First-principles data

HSE06+SOC predicts that holes in Zr2InC MAX phase (P63/mmc) has a thermopower at 600 K for a doping level of 1e+18 cm⁻³ of 2 μV/K, a thermopower at 600 K for a doping level of 1e+19 cm⁻³ of 2 μV/K, a thermopower at 600 K for a doping level of 1e+20 cm⁻³ of 2 μV/K and a thermopower at 600 K for a doping level of 1e+21 cm⁻³ of 5 μV/K.